First-principles data

Conduction electrons in BaBi4O6Br2 (space group I4/mmm, tetragonal) was studied in r²SCAN+SOC (remark: The undoped crystal's own electrons and holes change the coefficient by 10 μV/K or more up to 10²⁰ per cm³ at 300 K, up to 10²⁰ at 600 K and up to 10²⁰ at 900 K, and the second set's often at heavier doping and lower temperature too. Those values hang on the overlap, and on giving electrons and holes the same relaxation time. r2SCAN can close a real gap), where its Seebeck coefficient S at T = 900 K and doping concentration 1e+18 cm⁻³ equals -16 μV K⁻¹, its Seebeck coefficient S at T = 900 K and doping concentration 1e+19 cm⁻³ equals -16 μV K⁻¹, its Seebeck coefficient S at T = 900 K and doping concentration 1e+20 cm⁻³ equals -19 μV K⁻¹ and its Seebeck coefficient S at T = 900 K and doping concentration 1e+21 cm⁻³ equals -36 μV K⁻¹.

Within r2SCAN meta-GGA, the 193Ir Mössbauer spectrum of SrZrTiIr2 (space group I-4m2, tetragonal) is found to have an isomer shift at Ir nuclei with respect to a metallic Ir absorber of 2.76 mm/s.

Al3Sc(111) on InTaO4(010) was studied in r²SCAN+rVV10 (remark: this method failed its lab check), where its interfacial cleavage energy equals 1.84 J/m2, its adhesion energy Wad (capped at twice the metal's surface energy) equals 1.84 J/m2 and its Young's contact angle equals 77 °.

Within r²SCAN+rVV10 with HSE06 band edges, an Au(110) contact on Gd2Ti2O7(110) (remark: this method failed a lab check: a barrier's change between two metals on one substrate; 4f levels left out) is found to have a Schottky barrier height for electrons of 1.49 eV and a Schottky barrier height for holes of 3.00 eV.

Within r2SCAN meta-GGA, Rh2IrGa3 (space group P4/mmm, tetragonal) is found to have a plasma frequency of 4.67 eV, an RMS Fermi velocity of 6.32 ×10⁵ m/s, a figure of merit ρ0λ of 17.1 ×10⁻¹⁶ Ω m², a min. plasma freq. of 4.49 eV, a maximum plasma frequency of 4.76 eV and a ρλ product along the best axis of 16.2 ×10⁻¹⁶ Ω m².

MgCd5S5Se (space group P3m1, trigonal) was studied in rSCAN, where its directionally averaged hole effective mass (harmonic mean) equals 0.457 m₀.

Rb2SCl6 (space group Fm-3m) was studied in HSE06 hybrid DFT, where its theoretical Eg equals 2.9 eV.

the ErCoC2(011) surface (space group Amm2, orthorhombic) (outermost layer a half-occupied layer of Er, subsurface C) was studied in r2SCAN meta-GGA, where its vacuum work function equals 2.6 eV.